Calculated properties

Formula	Space group	System	Method	Surface ionization energy [eV]
(1 0 1̄) triclinic AgF₆Pt surface	#2	top layer a half layer of F, then F, from the bulk band edges	HSE06	9.32